Computed values

With PET-OMat-S (machine-learned potential), we obtain for tetragonal WO$_3$ (P4/ncc) (remark: doubtful) a volume of the conventional unit cell of 229.6 Å³ and a number of formula units Z of 4.

With r²SCAN, we obtain for Zn5S2SeTe2 (Cm) a volume of the conventional unit cell of 470.7 Å³ and a number of atoms in the cell of 20.